{"compound": "MnTe2O5", "space_group": "P42/nbc, No. 133", "method": "r²SCAN+U", "unit cell volume [Å³]": 1007, "number of formula units Z": 8, "volume per atom [Å³]": 15.74}